First-principles data

LiAsO3 (C2/c, monoclinic) by r2SCAN+rVV10 → total spin moment 0.00 μB per formula unit
Sr23CuNb4O32 (Cm, monoclinic) by r2SCAN (remark: the magnetic order is undecided) → total spin moment per formula unit 1.00 μB
Li2Rh4ZnGa (P4/mmm, tetragonal) by r2SCAN → magnetic moment per formula unit 0.00 μB
CdZn(NH2)F3 (Pmn21) by HSE06 → total magnetic moment 0.00 μB per formula unit
Rb2Pb(SeO3)2 (R-3m, rhombohedral) by r2SCAN → net magnetic moment 0.00 μB/formula unit
pyrope garnet Mg3Al2Si3O12 by r2SCAN → magnetic moment 0.00 μB/formula unit
ZrZn (R-3m) by r2SCAN+rVV10 → magnetic moment per formula unit 0.19 μB
Ca2FeO4 (Cmce, orthorhombic) by r2SCAN+U (remark: the magnetic order is undecided) → total spin moment per formula unit 4.00 μB
InSbS4 (P2/m) by r2SCAN+rVV10 → magnetic moment 0.00 μB/formula unit
La3SbTe3 (R3c, rhombohedral) by r2SCAN+rVV10 → net magnetic moment 0.00 μB/formula unit
Ag2W2O7 (P-1, triclinic) by r2SCAN+rVV10 → magnetic moment per formula unit 0.00 μB
Sr3Hf2O7 (Ccce, orthorhombic) by r2SCAN+rVV10 → net magnetic moment 0.00 μB/formula unit